Q: What does r2SCAN+rVV10 give for Cs2CuCo(CN)6 (Fm-3m) (no spin)?
A: The B_0 is 50 GPa.

Q: What does DFT (PBEsol) give for trigonal SrZn2As2 (P-3m1)?
A: The B_0 is 61 GPa.

Q: What does MACE-MPA-0 (machine-learned potential) give for tetragonal Ti2CuAl (P4/mmm)?
A: The B_0 is 124 GPa.

Q: What does DFT (PBEsol) give for zinc-blende BeSe (F-43m) (at 20 GPa)?
A: The B_0 is 151 GPa.
Experimentally, BeSe (zincblende, F-43m) at ambient pressure has a bulk modulus of 92 GPa.

Q: What does r2SCAN+rVV10 give for tetragonal Sr2EuPbO (P4/mmm)?
A: The B_0 is 51 GPa.

Q: What does r2SCAN meta-GGA give for Re6BeB2 (I4/mcm)?
A: The B_0 is 377 GPa.

Task: estimate the r2SCAN+rVV10 result for monoclinic TlAsO2 (Cc).
Answer: B_0 23 GPa

Task: estimate the r2SCAN+U result for tetragonal vanadyl molybdate (P4/n).
Answer: B_0 27 GPa

Task: estimate the r2SCAN+rVV10 result for MoF4 (Fddd).
Answer: B_0 99 GPa

Task: estimate the DFT-LDA result for B2 ScCu (Pm-3m).
Answer: B_0 109 GPa

Q: What does MACE-MPA-0 (machine-learned potential) give for TiWO4 (Pc)?
A: The B_0 is 134 GPa.

Q: What does DFT (PBEsol) give for tetragonal Th2Ag (I4/mcm)?
A: The B_0 is 82 GPa.